{"formula": "Ba2PdSe", "sg": "R-3m, #166", "xc": "r2SCANh", "computed VBM–CBM gap [eV]": 1.46}
{"formula": "TmAl2", "sg": "Fd-3m, #227", "xc": "r2SCAN", "interband contribution to ε2 at 3 eV": 15, "interband contribution to ε2 at 5 eV": 7.3}
{"formula": "YMg2Ru", "sg": "Cmcm, #63", "xc": "r2SCAN", "first-neighbor distance r(Mg–Ru) [Å]": 2.74, "first-neighbor distance r(Y–Ru) [Å]": 2.88}
{"formula": "C8H15ClFNO4", "sg": "P-1, #2", "xc": "r2SCAN", "non-SOC r2SCAN band gap [eV]": 5.18}
{"formula": "CoPt2IrTe6", "sg": "Pmn21, #31", "xc": "r2SCAN+rVV10", "maximum local magnetic moment [μB]": 1.31, "μ_0M_s [T]": 0.01, "magnitude of the spin polarisation P at the Fermi energy [%]": 15, "energy advantage of parallel spin alignment over the best alternative arrangement [meV per magnetic atom]": -27}
{"formula": "Ba2TaO4", "sg": "I4/mmm", "xc": "SevenNet-0 (machine-learned potential)", "arithmetic mean of the Voigt and Reuss shear moduli [GPa]": 38.37, "modulus of elasticity (Hill average) [GPa]": 99.23, "elastic stiffness coefficient c11 [GPa]": 156.8, "elastic stiffness coefficient c12 [GPa]": 35.25, "elastic stiffness coefficient c13 [GPa]": 53.33, "elastic stiffness coefficient c33 [GPa]": 123.5}
{"formula": "NaCdI3", "sg": "C2/m, #12", "xc": "HSE06+D3(BJ)", "E_form [eV per atom]": -1.22}
{"formula": "La2Rh3PdP4", "sg": "P-4m2, #115", "xc": "r2SCAN", "C11 [GPa]": 242, "C12 [GPa]": 95.8, "C13 [GPa]": 115, "C33 [GPa]": 247, "C44 [GPa]": 79.4, "C66 [GPa]": 33.6}